Computed values

crystal	space group	system	theory	result
Fe2AlB2	Cmmm	u: 6.5, double counting: fixed, bands: r2scan, kelvin: 600	r²SCAN+DMFT at 600 K with U = 6.5 eV and a fixed double counting	percentage of magnetic-ion-derived states at the poorer edge of the DMFT gap E_g, reported as 0 if E_g is zero or set by a wide band 0.00 %
Ni1 Pd1 Si1	P-62m, #189	-	r²SCAN+DMFT at 600 K with a fixed double counting	percentage of magnetic-ion-derived states at the poorer edge of the DMFT gap E_g, reported as 0 if E_g is zero or set by a wide band 0.00 %
Ba1 Ca1 Fe4 O7	Cc, #9	double counting: fixed, bands: pbesol, kelvin: 600	PBEsol+DMFT at 600 K with a fixed double counting	percentage of magnetic-ion-derived states at the poorer edge of the DMFT gap E_g, reported as 0 if E_g is zero or set by a wide band 0.00 %
B2 Fe2 Th1	Cmmm, #65	-	PBEsol+DMFT at 600 K with a fixed double counting	percentage of magnetic-ion-derived states at the poorer edge of the DMFT gap E_g, reported as 0 if E_g is zero or set by a wide band 0.00 %
Ag1 Cs2 Nb1 Te4	Fddd, #70	-	PBEsol+DMFT at 600 K with a fixed double counting	percentage of magnetic-ion-derived states at the poorer edge of the DMFT gap E_g, reported as 0 if E_g is zero or set by a wide band 0.00 %
trirutile Ta2VO6	-	-	PBEsol+DMFT at 600 K	percentage of magnetic-ion-derived states at the poorer edge of the DMFT gap E_g, reported as 0 if E_g is zero or set by a wide band 8 %
antiperovskite Ti3InC	Pm-3m, #221	-	r²SCAN+DMFT at 600 K with a fixed double counting	percentage of magnetic-ion-derived states at the poorer edge of the DMFT gap E_g, reported as 0 if E_g is zero or set by a wide band 0.00 %
VSe	R-3m	double counting: following, bands: r2scan, kelvin: 600	r²SCAN+DMFT at 600 K	percentage of magnetic-ion-derived states at the poorer edge of the DMFT gap E_g, reported as 0 if E_g is zero or set by a wide band 88 %
Al2 Ni6 Y3	Im-3m, #229	-	PBEsol+DMFT at 600 K with a fixed double counting	percentage of magnetic-ion-derived states at the poorer edge of the DMFT gap E_g, reported as 0 if E_g is zero or set by a wide band 0.00 %
Pd3 Te1	I-4, #82	-	r²SCAN+DMFT at 600 K with a fixed double counting	percentage of magnetic-ion-derived states at the poorer edge of the DMFT gap E_g, reported as 0 if E_g is zero or set by a wide band 0.00 %
Al1 Co2 Fe2	R-3m, #166	j: 0.4, double counting: fixed, bands: pbesol, kelvin: 600	PBEsol+DMFT at 600 K with J = 0.4 eV and a fixed double counting	percentage of magnetic-ion-derived states at the poorer edge of the DMFT gap E_g, reported as 0 if E_g is zero or set by a wide band 0.00 %
Nb2MnCo3	P63/mmc	j: 0.7, double counting: fixed, bands: pbesol, kelvin: 600	PBEsol+DMFT at 600 K with J = 0.7 eV and a fixed double counting	percentage of magnetic-ion-derived states at the poorer edge of the DMFT gap E_g, reported as 0 if E_g is zero or set by a wide band 0.00 %
C1 Mn2 Si1	P63/mmc, #194	double counting: fixed, bands: pbesol, kelvin: 600	PBEsol+DMFT at 600 K with a fixed double counting	percentage of magnetic-ion-derived states at the poorer edge of the DMFT gap E_g, reported as 0 if E_g is zero or set by a wide band 0.00 %
Cr2 Rh3	Cmcm, #63	double counting: fixed, bands: pbesol, kelvin: 600	PBEsol+DMFT at 600 K with a fixed double counting	percentage of magnetic-ion-derived states at the poorer edge of the DMFT gap E_g, reported as 0 if E_g is zero or set by a wide band 0.00 %; DMFT average long-lived local moment per Cr atom 1.18 Bohr magnetons
Ti2V2O7	C2/m	-	r²SCAN+DMFT at 600 K	percentage of magnetic-ion-derived states at the poorer edge of the DMFT gap E_g, reported as 0 if E_g is zero or set by a wide band 40 %
Cu1 F4 Na2	P21/c, #14	double counting: following, bands: r2scan, kelvin: 600	r²SCAN+DMFT at 600 K with no U on the anions	percentage of magnetic-ion-derived states at the poorer edge of the DMFT gap E_g, reported as 0 if E_g is zero or set by a wide band 42 %